- Y2IrAg (space group P4/mmm): DFT (r2SCAN) Bader partial charge averaged over Y sites 1.65 e, Bader partial charge averaged over Ir sites -2.04 e, Bader partial charge averaged over Ag sites -1.27 e